Rb₂SHBr [P2₁/m] by r²SCAN+rVV10 -> electric field gradient Vzz at H 2.29 ×10²¹ V/m², η of the EFG at H 0.01, magnitude of the H quadrupole coupling constant 0.158 MHz, max. NQR freq. (H) 0.119 MHz, electric field gradient Vzz at S 20.1 ×10²¹ V/m², η of the EFG at S 0.02
LaRh2GaGe [I4mm] by r²SCAN -> electric field gradient Vzz at Ga 3.00 ×10²¹ V/m², η of the EFG at Ga 0.00, magnitude of the Ga quadrupole coupling constant 12.4 MHz, max. NQR freq. (Ga) 6.19 MHz, electric field gradient Vzz at Ge 4.22 ×10²¹ V/m², η of the EFG at Ge 0.00